| formula | space group | method | remark | result |
|---|---|---|---|---|
| SrGa4Sn2 | C2/c | r2SCAN meta-GGA | - | unit cell volume 652.7 Å³; number of atoms in the cell 28 |
| AgSn | Pm-3m | DFT-LDA | - | unit cell volume (Z = 1) 41.55 Å³ |
| wurtzite SiGe | - | PW91 | - | unit cell volume (4 atoms) 88.07 Å³ |
| Fe2TiSi | Fm-3m | r2SCAN meta-GGA | - | conventional cell volume 179.8 Å³; number of atoms in the cell 16 |
| Ba3Bi2TeO9 | P-3c1 | DFT (PBEsol) | - | unit cell volume 488.1 Å³; number of atoms in the cell 30 |
| CaPtNiSi2 | I-4m2 | DFT (PBEsol) | - | unit-cell volume 160.4 Å³; number of atoms in the cell 10; volume per atom 16.04 Å³ |
| CaPb | P4/mmm | DFT (PBEsol) | - | cell volume 57.42 Å³; number of atoms in the cell 2 |
| Ca2ZnSn | Fm-3m | AM05 | - | volume of the unit cell (16 atoms) 413.0 Å³ |
| Ga2AsTe | P6_3/mmc | MS0 | - | unit cell volume (Z = 2) 171.5 Å³ |
| ZnMnSi | P4/nmm | rVV10 | not the ground state | cell volume (Z = 2) 84.21 Å³ |
| AcMgCdAl2 | I-4m2 | r2SCAN meta-GGA | - | cell volume V 246.8 Å³; number of formula units Z 2; volume per atom 24.68 Å³ |
| rock-salt InP | Fm-3m | PET-OMAD-S (machine-learned potential) | - | cell volume (8 atoms) 162.9 Å³ |
| Pt3Ga2Al3Si | P3m1 | r2SCAN meta-GGA | - | unit cell volume 152.1 Å³; number of atoms in the cell 9 |
| SrAl2Ga2 | P-3m1 | r2SCAN meta-GGA | - | volume of the unit cell (Z = 1) 119.9 Å³ |
| Sc2N | I4_1/amd | DFT (PBEsol) | - | conventional cell volume 186.4 Å³; number of formula units Z 4 |
| B2 TiCo | Pm-3m | r2SCAN meta-GGA | - | cell volume 26.68 Å³; number of formula units Z 1 |